r2SCAN meta-GGA run on ScRuIrSi (F4̄3m, cubic) finished: E_above_hull = 43 meV per atom, cohesive energy per atom = 6.42 eV/atom, total density of states (TDOS) at EF = 0.018 per eV per atom, band value of the electronic specific heat coefficient = 0.16 mJ/(mol K²), density = 10.75 g/cm3, formation energy per atom including spin-orbit coupling = -0.876 eV/atom
r2SCAN meta-GGA run on NbP₂ (niobium diphosphide) (C2/m, monoclinic) finished: minimum optical phonon frequency ω_min at the Γ point (imaginary modes negative) = 175.1 1/cm, average linear thermal expansion coefficient at 300 K = 5.395 ppm/°C, average Grüneisen parameter at 300 K = 1.166, heat capacity at 300 K under constant pressure = 64.41 J/(mol K), standard entropy at 298.15 K = 62.76 J/(mol K)
PBEsol+DMFT run on Ti₃Co₂Cu (P4/mmm, tetragonal), (001) in-plane biaxial strain of -1.5% finished: electronic specific heat coefficient = 25.446 mJ/(mol K²)
r2SCAN meta-GGA run on NaSbCl2F4 (P42/m) finished: heat capacity at constant volume (50 K) = 56.8 J/(mol K), heat capacity at constant volume (100 K) = 101.6 J/(mol K), heat capacity at constant volume (200 K) = 150.4 J/(mol K), heat capacity at constant volume (298 K) = 172.0 J/(mol K), heat capacity at constant volume (600 K) = 191.2 J/(mol K), heat capacity at constant volume (1000 K) = 196.8 J/(mol K)
PBEsol+DMFT run on Pd₂AuIn (P4/mmm, tetragonal) finished: electronic specific heat coefficient = 1.712 mJ/(mol K²)
a learned potential, harmonic, on a structure that the potential relaxed and DFT didn't run on CaY₂O₄ (Pnma, orthorhombic) finished: first phononic band gap edge ratio from a machine-learned interatomic potential (upper/lower, 1 when there is no gap) = 1.1, zero-point vibrational energy (ZPVE) from a machine-learning interatomic potential = 57.2 meV per atom, vibrational entropy at 298 K from a machine-learning potential = 147.0 J/(mol K)
PBEsol+DMFT run on Ti₄NbV₃Si₄ (I4̄2m, tetragonal) finished: electronic specific heat coefficient = 23.92 mJ/(mol K²)
r2SCAN meta-GGA run on CaAl2Si2 (P-3m1) finished: heat capacity per unit mass at 300 K = 0.742 J/g·K, electronic contribution to the heat capacity = 0.5 J/(mol K)
r²SCAN+rVV10 run on Rb₂Te₂Se₃ (C2/m, monoclinic) finished: E_above_hull = 91 meV per atom, cohesive energy per atom = 2.75 eV/atom, total density of states (TDOS) at EF = 0.29 per eV per atom, band value of the electronic specific heat coefficient = 4.76 mJ/(mol K²), density = 4.39 g/cm3, formation energy per atom including spin-orbit coupling = -0.639 eV/atom
r2SCAN meta-GGA run on Ti₆InGa (Pm3̄, cubic) finished: E_above_hull = 28 meV per atom, cohesive energy per atom = 4.41 eV/atom, total density of states (TDOS) at EF = 1.07 per eV per atom, band value of the electronic specific heat coefficient = 20.24 mJ/(mol K²), density = 5.71 g/cm3
r2SCAN meta-GGA run on Mg16PtAl12 (Cm) finished: E_above_hull = 27 meV per atom, cohesive energy per atom = 2.73 eV/atom, total density of states (TDOS) at EF = 0.33 per eV per atom, band value of the electronic specific heat coefficient = 22.9 mJ/(mol K²), density = 2.69 g/cm3, formation energy per atom including spin-orbit coupling = -0.097 eV/atom
PBEsol+DMFT run on Cr₃Ge (Fm3̄m, cubic), (111) in-plane biaxial strain of +1% finished: electronic specific heat coefficient = 16.648 mJ/(mol K²)
r2SCAN meta-GGA run on Pd6Zn2Si (P-62m) finished: E_above_hull = 41 meV per atom, cohesive energy per atom = 4.10 eV/atom, total density of states (TDOS) at EF = 0.36 per eV per atom, band value of the electronic specific heat coefficient = 7.56 mJ/(mol K²), density = 10.29 g/cm3
r2SCAN meta-GGA run on AgGaTe2 (I-42d) finished: average linear thermal expansion coefficient at 300 K = 8.158 ppm/°C, average Grüneisen parameter at 300 K = 0.867, heat capacity at 300 K under constant pressure = 97.28 J/(mol K), standard entropy at 298.15 K = 179.00 J/(mol K) [measured: linear thermal expansion coefficient = 9.12 10⁻⁶/K (chalcopyrite, 301 K, average over axes, X-ray powder diffraction), standard entropy = 186.8 J/(mol K) (298 K, EMF)]
r2SCAN meta-GGA run on Co₄MnS₈ (C2/m, monoclinic) finished: heat capacity at constant volume (50 K) = 38 J/(mol K), heat capacity at constant volume (100 K) = 131 J/(mol K), heat capacity at constant volume (200 K) = 246 J/(mol K), heat capacity at constant volume (298 K) = 285 J/(mol K), heat capacity at constant volume (600 K) = 313 J/(mol K), heat capacity at constant volume (1000 K) = 320 J/(mol K)
r2SCAN meta-GGA run on Y₆N₅F (C2/m, monoclinic) finished: E_above_hull = 17 meV per atom, cohesive energy per atom = 6.24 eV/atom, total density of states (TDOS) at EF = 0.21 per eV per atom, band value of the electronic specific heat coefficient = 5.9 mJ/(mol K²), density = 5.86 g/cm3